Formula; Symmetry; System; Method; Remark; Result
amorphous Si53B25Sr22 oxynitride with 42% N; -; -; r2SCAN+rVV10; a learned potential made the glass; "phonon entropy at 300 K 1.79 k_B per atom; phonon zero-point energy 103 meV/atom"
CuMoHf; P4/nmm, tetragonal; -; DFT-r2SCAN; -; "hull distance 17 meV/atom; cohesive energy per atom 5.45 eV/atom; DOS at E_F 0.42 per eV per atom; band value of the electronic specific heat coefficient 3.00 mJ/(mol K²); crystal density 11.61 g/cm³; SOC-corrected formation energy -0.160 eV/atom"
Sr2Ca(BO3)2; C2/m; -; DFT-r2SCAN; -; "heat capacity at constant volume (50 K) 34 J/(mol K); heat capacity at constant volume (100 K) 94 J/(mol K); heat capacity at constant volume (200 K) 156 J/(mol K); heat capacity at constant volume (298 K) 189 J/(mol K); heat capacity at constant volume (600 K) 239 J/(mol K); heat capacity at constant volume (1000 K) 260 J/(mol K)"
Co₂ZrLaSi₂; P3̄m1, trigonal; (0001) in-plane biaxial strain of -2%; PBEsol+DMFT; -; Sommerfeld constant 16.458 mJ/(mol K²)
BaLiP; P6₃/mmc, hexagonal; -; r2SCAN+rVV10; -; "heat capacity at constant volume (50 K) 21.9 J/(mol K); heat capacity at constant volume (100 K) 42.0 J/(mol K); heat capacity at constant volume (200 K) 61.5 J/(mol K); heat capacity at constant volume (298 K) 68.1 J/(mol K); heat capacity at constant volume (600 K) 72.9 J/(mol K); heat capacity at constant volume (1000 K) 74.1 J/(mol K)"
RhBa₈N₂; C2/m, monoclinic; -; r2SCAN+rVV10; -; "hull distance 75 meV/atom; cohesive energy per atom 3.37 eV/atom; DOS at E_F 0.46 per eV per atom; band value of the electronic specific heat coefficient 11.9 mJ/(mol K²); crystal density 3.78 g/cm³"
In₂ScY₂; Immm, orthorhombic; -; DFT-r2SCAN; -; "hull distance 57 meV/atom; cohesive energy per atom 3.92 eV/atom; DOS at E_F 0.55 per eV per atom; band value of the electronic specific heat coefficient 6.50 mJ/(mol K²); crystal density 5.43 g/cm³"
antiperovskite AlCe₃C; -; -; DFT-r2SCAN; -; "heat capacity at constant volume (50 K) 51.0 J/(mol K); heat capacity at constant volume (100 K) 86.5 J/(mol K); heat capacity at constant volume (200 K) 111.0 J/(mol K); heat capacity at constant volume (298 K) 118.0 J/(mol K); heat capacity at constant volume (600 K) 123.0 J/(mol K); heat capacity at constant volume (1000 K) 124.0 J/(mol K)"
Mo₂La₂Si₂C; C2/m, monoclinic; -; DFT-r2SCAN; -; "hull distance 0.0 meV/atom; cohesive energy per atom 5.71 eV/atom; DOS at E_F 0.22 per eV per atom; band value of the electronic specific heat coefficient 3.57 mJ/(mol K²); crystal density 6.53 g/cm³"
Ni₂VTa₅; P4̄m2, tetragonal; -; PBEsol+DMFT; -; Sommerfeld constant 23.248 mJ/(mol K²)
CoTaHf₂Si₄; Pmm2, orthorhombic; -; PBEsol+DMFT; -; Sommerfeld constant 10.208 mJ/(mol K²)
W₃Nb; P4/mmm, tetragonal; -; PBEsol+DMFT; -; Sommerfeld constant 3.612 mJ/(mol K²)